Calculated properties

We ran r2SCAN+rVV10 on AgHfCl6 (space group C2/m) and found that its total spin moment is 0.00 μB per formula unit.